Simulation summary

| Compound | Space group | Method | Remark | Result |
|---|---|---|---|---|
| Ti4SiC2N3 | R3m | PBEsol+DMFT | - | γ 10.94 mJ/(mol K²) |
| Ca2Pt4CuSn3 | P-4m2 | r2SCAN | - | energy above the hull (EAH) 69 meV atom⁻¹; cohesion energy 4.77 eV/atom; density of states at the Fermi energy 0.50 per eV per atom; bare electronic specific heat coefficient γ 11.7 mJ/(mol K²); density 10.25 g/cm³; ΔH$_{f}$ (incl. SOC) -0.690 eV/atom |
| Pd6AgAl2 | Fmmm | PBEsol+DMFT | - | γ 6.147 mJ/(mol K²) |
| TbAu₂Si₂ | I4/mmm, No. 139 | r2SCAN | 4f levels left out | energy above the hull (EAH) 1 meV atom⁻¹; density of states at the Fermi energy 0.23 per eV per atom; bare electronic specific heat coefficient γ 2.70 mJ/(mol K²); density 11.01 g/cm³; ΔH$_{f}$ (incl. SOC) -0.611 eV/atom |
| Ba$_{3}$Sc$_{2}$MoO$_{9}$ | P$\bar{3}$m1 | r2SCAN | - | isochoric heat capacity C$_{V}$ at T = 50 K 60 J/(mol K); isochoric heat capacity C$_{V}$ at T = 100 K 147 J/(mol K); isochoric heat capacity C$_{V}$ at T = 200 K 253 J/(mol K); isochoric heat capacity C$_{V}$ at T = 298 K 304 J/(mol K); isochoric heat capacity C$_{V}$ at T = 600 K 352 J/(mol K); isochoric heat capacity C$_{V}$ at T = 1000 K 366 J/(mol K) |
| YRh2B2C | I4/mmm | PBEsol+DMFT | - | γ 4.638 mJ/(mol K²) |
| TaNbGaC | P-3m1 | r2SCAN | - | energy above the hull (EAH) 11 meV atom⁻¹; cohesion energy 6.80 eV/atom; density of states at the Fermi energy 0.39 per eV per atom; bare electronic specific heat coefficient γ 3.68 mJ/(mol K²); density 10.32 g/cm³; ΔH$_{f}$ (incl. SOC) -0.593 eV/atom |
| chalcopyrite MgSiP$_{2}$ | - | r2SCAN | - | directionally averaged linear coefficient of thermal expansion (CTE) at 300 K 3.171 ppm/°C; average Grüneisen parameter at 300 K 0.455; Cp (300 K) 82.80 J/(mol K); S_298.15 86.80 J/(mol K) |
| TaAu6Ni | P4/mmm | PBEsol+DMFT | - | γ 29.856 mJ/(mol K²) |
| ScHfRuCu | P4mm | r2SCAN | - | energy above the hull (EAH) 74 meV atom⁻¹; cohesion energy 5.64 eV/atom; density of states at the Fermi energy 0.55 per eV per atom; bare electronic specific heat coefficient γ 5.20 mJ/(mol K²); density 9.56 g/cm³; ΔH$_{f}$ (incl. SOC) -0.496 eV/atom |
| NbW2S4Se2 | P-3m1 | PBEsol+DMFT | - | γ 10.386 mJ/(mol K²) |
| petedunnite (CaZnSi$_{2}$O$_{6}$) | C2/c | r2SCAN | - | isochoric heat capacity C$_{V}$ at T = 50 K 19 J/(mol K); isochoric heat capacity C$_{V}$ at T = 100 K 64 J/(mol K); isochoric heat capacity C$_{V}$ at T = 200 K 131 J/(mol K); isochoric heat capacity C$_{V}$ at T = 298 K 169 J/(mol K); isochoric heat capacity C$_{V}$ at T = 600 K 220 J/(mol K); isochoric heat capacity C$_{V}$ at T = 1000 K 237 J/(mol K) |